DFT results

* Ba2CaWO6 in I4/m, missing O atom, 4e (0, 0, 0.27): HSE06 (remark: further charges may be stable) trap level E_t − E_v (2+/1+) 3.73 eV, trap depth E_c − E_t (2+/1+) 0.60 eV, trap level E_t − E_v (1+/0) 4.01 eV
* Li2Pb3NpS6 in C2/m: r²SCAN ΔE to next VB (same spin) 0.16 eV
* MgGa2SiAs4 in I-42m: r²SCAN powder SHG coefficient 81.1 pm/V, maximum second-order NLO coefficient d for co-polarized fundamental and SH waves 111 pm/V, Miller's rule coefficient Δ 0.100 pm/V
* amorphous Zn2SnO4: r²SCAN+rVV10 (remark: a learned potential made the glass) glass-limit thermal conductivity at 300 K from Cahill's formula 0.98 W/m-K, Cahill-Pohl minimum thermal conductivity at high temperature 1.1 W/m-K, longitudinal acoustic velocity 5.30 km s⁻¹, transverse sound velocity 2.64 km s⁻¹